First-principles data

tetragonal BaNiSn3 (space group I4mm, tetragonal) (under biaxial strain of -1% in the (001) plane) was studied in PBEsol+DMFT, where its coefficient of the T-linear term in the electronic heat capacity equals 4.460 mJ/(mol K²).

Within r2SCAN, melt-quenched amorphous Co31Ni26Fe23B20 (at.%) (remark: a learned potential made the glass) is found to have a vibrational contribution to the entropy at room temperature of 3.08 k_B per atom and a zero point energy E_ZP of 47.9 meV atom⁻¹.

Within PBEsol+DMFT, Hf3NbC3N (space group Amm2) is found to have a coefficient of the T-linear term in the electronic heat capacity of 5.040 mJ/(mol K²).

monoclinic LiVTe2 (space group C2/m, monoclinic) was studied in r2SCAN, where its hull distance equals 23 meV atom⁻¹, its cohesion energy equals 3.48 eV atom⁻¹, its electronic density of states at the Fermi level N(E_F) equals 0.31 per eV per atom, its unenhanced Sommerfeld coefficient γ equals 2.92 mJ/(mol K²), its crystallographic density D_x equals 5.54 g/cm³ and its heat of formation with spin-orbit effects included equals -0.784 eV atom⁻¹.

Within r2SCAN, cubic MgPd7 (space group Fm-3m, cubic) is found to have a hull distance of 0.0 meV atom⁻¹, a cohesion energy of 4.06 eV atom⁻¹, an electronic density of states at the Fermi level N(E_F) of 1.52 per eV per atom, an unenhanced Sommerfeld coefficient γ of 28.64 mJ/(mol K²) and a crystallographic density D_x of 10.65 g/cm³.

Within r2SCAN, tetragonal CaCu6Ga2 (space group P4/mmm, tetragonal) is found to have a hull distance of 41 meV atom⁻¹, a cohesion energy of 3.62 eV atom⁻¹, an electronic density of states at the Fermi level N(E_F) of 0.34 per eV per atom, an unenhanced Sommerfeld coefficient γ of 7.20 mJ/(mol K²) and a crystallographic density D_x of 6.99 g/cm³.

Within PBEsol+DMFT, cubic manganese silicide (MnSi) (space group P213, cubic) (using the WSi cell parameters) is found to have a coefficient of the T-linear term in the electronic heat capacity of 35.68 mJ/(mol K²). Experiment gives unstrained MnSi (B20, P213) a Sommerfeld coefficient of 36 mJ/(mol K²) (helical magnetic state).

Within r2SCAN+rVV10, glassy Ge42As24Se34 (at.%) (remark: a learned potential made the glass) is found to have a vibrational contribution to the entropy at room temperature of 4.62 k_B per atom and a zero point energy E_ZP of 28.0 meV atom⁻¹.